DFT results

r2SCAN shifted to the HSE06 gap predicts that SrPu(PO4)2 (C2/m) has a static refractive index n(0) of 1.73, a high-frequency dielectric constant of 3.01, a real part of the complex refractive index at 589 nm of 1.76, a long-wavelength Δn of 0.058, a birefringence value (Δn) at λ = 589 nm of 0.060 and a constringence of 32.

r2SCAN+U shifted to the HSE06 gap predicts that Ca2CrSbO6 (P21/c) has a static refractive index n(0) of 1.97, a high-frequency dielectric constant of 3.88, a real part of the complex refractive index at 589 nm of 2.01, a long-wavelength Δn of 0.009, a birefringence value (Δn) at λ = 589 nm of 0.009 and a constringence of 34.